Computed values

Task: estimate the r2SCANh result for Ga24Ge5O48C (P2/m).
Answer: unit cell volume (Z = 1) 839.3 Å³

Q: What does r2SCAN+rVV10 give for sodium arsenide (Na3As) (P63/mmc)?
A: The unit cell volume is 193.7 Å³, the number of atoms in the cell is 8 and the volume per atom is 24.22 Å³.

Q: What does DFT (r2SCAN) give for strontium yttrium iron oxide (SrYFe2O5) (P4/mmm)?
A: The unit cell volume is 110.1 Å³ and the number of formula units Z is 1.

Q: What does DFT (r2SCAN) give for strontium hafnium phosphide (SrHfP2) (R-3m)?
A: The unit cell volume (hexagonal axes, 12 atoms) is 272.2 Å³.

Q: What does DFT (LDA) give for rock salt TiN?
A: The unit cell volume is 73.18 Å³, the number of atoms in the cell is 8 and the volume per atom is 9.148 Å³.

Q: What does r2SCAN+U give for rutile-type CrO2?
A: The unit cell volume is 56.88 Å³ and the number of formula units Z is 2.

Q: What does r2SCAN+rVV10 give for AlHSe (Pnma)?
A: The unit cell volume (24 atoms) is 437.0 Å³ and the volume per atom is 18.21 Å³.

Q: What does DFT (r2SCAN) give for intermetallic NiAg8In5 (Amm2)?
A: The unit cell volume is 520.3 Å³ and the number of formula units Z is 2.